Computed values

r2SCAN-L gives Ag₃O₂ (#166) a unit cell volume (hexagonal axes) of 251.7 Å³, a number of formula units Z of 3 and a volume per atom of 16.78 Å³.